MgZr4O9 (space group C2/m); DFT (r2SCAN); energy above hull 64 meV/atom; cohesive energy 7.14 eV/atom; density 5.36 g/cm³
triclinic Cu2Mn3Sn(PO4)6 (space group P1); r2SCAN+U; energy above hull 58 meV/atom; density 3.76 g/cm³; formation energy with spin-orbit coupling -2.107 eV/atom
Ra2ThO4 (space group Pbam); DFT (r2SCAN); energy above hull 2 meV/atom; cohesive energy 6.16 eV/atom; density 8.65 g/cm³; formation energy with spin-orbit coupling -3.269 eV/atom
Sr6Sb2O11 (space group P1); DFT (r2SCAN); energy above hull 0.0 meV/atom; cohesive energy 5.13 eV/atom; density 5.34 g/cm³; formation energy with spin-orbit coupling -2.651 eV/atom
rhombohedral BaSeF6 (space group R-3m); DFT (r2SCAN); energy above hull 139 meV/atom; cohesive energy 3.81 eV/atom; density 4.43 g/cm³
RbTl2TiCl6 (space group P-1); r2SCAN+U+rVV10; energy above hull 29 meV/atom; density 4.20 g/cm³; formation energy with spin-orbit coupling -1.646 eV/atom
monoclinic strontium gallium oxide Sr5Ga6O14 (space group P21/c); DFT (r2SCAN); energy above hull 4 meV/atom; cohesive energy 5.19 eV/atom; density 4.93 g/cm³
monoclinic rubidium sodium gold phosphide Rb3NaAu2P2 (space group Pm); r2SCAN+rVV10; energy above hull 36 meV/atom; cohesive energy 2.81 eV/atom; density 5.34 g/cm³; formation energy with spin-orbit coupling -0.515 eV/atom